Simulation summary

When tetragonal ZrTa2Tc3 (space group P4/mmm) is calculated with DFT (r2SCAN), the interband contribution to ε2 at 0.5 eV is 30, the interband contribution to ε2 at 0.75 eV is 13, the interband contribution to ε2 at 1 eV is 13, the interband contribution to ε2 at 1.25 eV is 11, the interband contribution to ε2 at 1.5 eV is 13 and the interband contribution to ε2 at 2 eV is 27. We ran DFT (r2SCAN) on rhombohedral Ca2NiIr3 (space group R-3m) and found that its interband contribution to ε2 at 0.5 eV is 50, its interband contribution to ε2 at 0.75 eV is 55, its interband contribution to ε2 at 1 eV is 51, its interband contribution to ε2 at 1.25 eV is 55, its interband contribution to ε2 at 1.5 eV is 58 and its interband contribution to ε2 at 2 eV is 26. We ran DFT (r2SCAN) on tetragonal Hf5Ru4Ag (space group P4/mmm) and found that its interband contribution to ε2 at 0.5 eV is 47, its interband contribution to ε2 at 0.75 eV is 34, its interband contribution to ε2 at 1 eV is 31, its interband contribution to ε2 at 1.25 eV is 27, its interband contribution to ε2 at 1.5 eV is 24 and its interband contribution to ε2 at 2 eV is 19. We ran DFT (r2SCAN) on trigonal YPd3In2 (space group P-3m1) and found that its interband contribution to ε2 at 0.5 eV is 94, its interband contribution to ε2 at 0.75 eV is 45, its interband contribution to ε2 at 1 eV is 26, its interband contribution to ε2 at 1.25 eV is 20, its interband contribution to ε2 at 1.5 eV is 16 and its interband contribution to ε2 at 2 eV is 8.2. We ran DFT (r2SCAN) on TiAl (space group Pnma) and found that its interband contribution to ε2 at 0.5 eV is 47, its interband contribution to ε2 at 0.75 eV is 40, its interband contribution to ε2 at 1 eV is 32, its interband contribution to ε2 at 1.25 eV is 27, its interband contribution to ε2 at 1.5 eV is 28 and its interband contribution to ε2 at 2 eV is 21. When hexagonal Hf4SnAsN2 (space group P-6m2) is calculated with DFT (r2SCAN), the interband contribution to ε2 at 3 eV is 15 and the interband contribution to ε2 at 5 eV is 8.9. When tetragonal VRh6Ir (space group P4/mmm) is calculated with DFT (r2SCAN), the interband contribution to ε2 at 3 eV is 18 and the interband contribution to ε2 at 5 eV is 4.6. We ran DFT (r2SCAN) on Ca2NiRh4B4 (space group Fmmm) and found that its interband contribution to ε2 at 0.5 eV is 25, its interband contribution to ε2 at 0.75 eV is 28, its interband contribution to ε2 at 1 eV is 25, its interband contribution to ε2 at 1.25 eV is 25, its interband contribution to ε2 at 1.5 eV is 30 and its interband contribution to ε2 at 2 eV is 21. We ran DFT (r2SCAN) on orthorhombic BaLaIn6 (space group Pmm2) and found that its interband contribution to ε2 at 0.5 eV is 95, its interband contribution to ε2 at 0.75 eV is 50, its interband contribution to ε2 at 1 eV is 44, its interband contribution to ε2 at 1.25 eV is 38, its interband contribution to ε2 at 1.5 eV is 30 and its interband contribution to ε2 at 2 eV is 23. When Ba2RhPd (space group P21/m) is calculated with DFT (r2SCAN), the interband contribution to ε2 at 3 eV is 13 and the interband contribution to ε2 at 5 eV is 3.9. We ran DFT (r2SCAN) on YNb2Co2 (space group I4/mmm) and found that its interband contribution to ε2 at 0.5 eV is 21, its interband contribution to ε2 at 0.75 eV is 26, its interband contribution to ε2 at 1 eV is 27, its interband contribution to ε2 at 1.25 eV is 23, its interband contribution to ε2 at 1.5 eV is 21 and its interband contribution to ε2 at 2 eV is 20. When tetragonal Pt9Ga2Sn (space group P4/mmm) is calculated with DFT (r2SCAN), the interband contribution to ε2 at 3 eV is 17 and the interband contribution to ε2 at 5 eV is 7.9.